Computed values

Q: What does PBE0 give for Si3C4 (C2/m) (+4.5% shear deformation between [100] and [010])?
A: The calculated band gap is 2.0 eV.

Q: What does r²SCAN+rVV10 with HSE06 band edges give for Li2S(110)/MnSe(100)?
A: The VBO (Li2S − MnSe) is -1.60 eV and the CBO (Li2S − MnSe) is 0.52 eV.